Calculated properties

Mo2IrPd [Pmm2] was studied in DFT (r2SCAN), where its ε′(633 nm) equals 8.2 and its imaginary part of the dielectric constant at a wavelength of 633 nm equals 32.
MgHfNi2 [Fm-3m] was studied in DFT (r2SCAN), where its ε′(633 nm) equals 1.6 and its imaginary part of the dielectric constant at a wavelength of 633 nm equals 9.7.
Within DFT (r2SCAN), La2Pd3CuSi4 [P-4m2] is found to have an ε′(633 nm) of -1.3 and an imaginary part of the dielectric constant at a wavelength of 633 nm of 14.
Ba2MgCu3Sn4 [P-4m2] was studied in DFT (r2SCAN), where its ε′(633 nm) equals -0.37 and its imaginary part of the dielectric constant at a wavelength of 633 nm equals 9.2.
Within DFT (r2SCAN), NaRu2P2 [I4/mmm] is found to have an ε′(633 nm) of 5.9 and an imaginary part of the dielectric constant at a wavelength of 633 nm of 12.
Within DFT (r2SCAN), bct Sn [I4/mmm] is found to have an ε′(633 nm) of -41 and an imaginary part of the dielectric constant at a wavelength of 633 nm of 19.
Within DFT (r2SCAN), La3Mg2Ge4 [C2/m] is found to have an ε′(633 nm) of 10 and an imaginary part of the dielectric constant at a wavelength of 633 nm of 20.
Cs3Ag2CaCl9 [P-3m1] was studied in r2SCAN+rVV10, where its ε′(633 nm) equals 1.3 and its imaginary part of the dielectric constant at a wavelength of 633 nm equals 2.2.
NbPtGe [Pnma] was studied in DFT (r2SCAN), where its ε′(633 nm) equals 8.8 and its imaginary part of the dielectric constant at a wavelength of 633 nm equals 22.
YTiAl4 [F-43m] was studied in DFT (r2SCAN), where its ε′(633 nm) equals 3.8 and its imaginary part of the dielectric constant at a wavelength of 633 nm equals 30.
TaAl2 [Cmcm] was studied in DFT (r2SCAN), where its ε′(633 nm) equals 5.5 and its imaginary part of the dielectric constant at a wavelength of 633 nm equals 20.
Within DFT (r2SCAN), ordered Hf0.2Ti0.8Ru [P4/mmm] is found to have an ε′(633 nm) of 23 and an imaginary part of the dielectric constant at a wavelength of 633 nm of 36.
Within DFT (r2SCAN), Y2Zr2N3 [C2/m] is found to have an ε′(633 nm) of 0.56 and an imaginary part of the dielectric constant at a wavelength of 633 nm of 9.7.
Ca3Zr2NbN6 [C2/m] was studied in DFT (r2SCAN), where its ε′(633 nm) equals 6.2 and its imaginary part of the dielectric constant at a wavelength of 633 nm equals 0.46.
Within DFT (r2SCAN), LiHfAu [P4/nmm] is found to have an ε′(633 nm) of 3.9 and an imaginary part of the dielectric constant at a wavelength of 633 nm of 22.
ZrNbTc2 [P4/mmm] was studied in DFT (r2SCAN), where its ε′(633 nm) equals 17 and its imaginary part of the dielectric constant at a wavelength of 633 nm equals 29.